DFT results

Crystal	Symmetry	Theory	Remark	Result
CaY2Ag2	No. 127	DFT (r2SCAN)	elastically unstable	C11 54.5 GPa; C12 60.4 GPa; C13 45.9 GPa; C33 60.4 GPa; C44 14.3 GPa; C66 11.0 GPa
La2ScCrS6	No. 14	DFT (r2SCAN)	-	C44 52.4 GPa; C55 36.2 GPa; C66 48.4 GPa; C15 0.4 GPa; C25 -0.2 GPa; C35 -0.9 GPa
MnCoAs	No. 189	DFT (r2SCAN)	-	C11 215 GPa; C12 70.4 GPa; C13 102 GPa; C33 233 GPa; C44 56.7 GPa
MgScNb2N4	No. 10	DFT (r2SCAN)	-	C44 164 GPa; C55 162 GPa; C66 158 GPa; C15 -36.3 GPa; C25 37.5 GPa; C35 -1.2 GPa
MoPt3Si4	No. 62	DFT (r2SCAN)	-	C44 130 GPa; C55 74.8 GPa; C66 95.8 GPa
CaInGa6	No. 25	DFT (r2SCAN)	-	C11 98.6 GPa; C12 42.7 GPa; C13 35.4 GPa; C22 82.2 GPa; C23 33.2 GPa; C33 79.3 GPa
dibarium silicide	No. 225	DFT (r2SCAN)	-	C11 50.6 GPa; C12 8.5 GPa; C44 8.3 GPa
C6H8BKN4	No. 36	r2SCAN+rVV10 and r2SCAN	-	C44 11.0 GPa; C55 3.3 GPa; C66 6.7 GPa
Co2P3O10	No. 2	r2SCAN+U	-	C24 -12.2 GPa; C25 -1.4 GPa; C26 5.1 GPa; C34 -8.9 GPa; C35 11.8 GPa; C36 -5.5 GPa
BaVF6	No. 2	r2SCAN+U	-	C24 2.9 GPa; C25 8.8 GPa; C26 0.8 GPa; C34 8.3 GPa; C35 3.8 GPa; C36 6.0 GPa
CuPd3O6	No. 65	DFT (r2SCAN)	elastically unstable	C11 293 GPa; C12 145 GPa; C13 130 GPa; C22 356 GPa; C23 152 GPa; C33 316 GPa
MnTiSb2O8	No. 65	r2SCAN+U	-	C44 78.3 GPa; C55 116 GPa; C66 42.4 GPa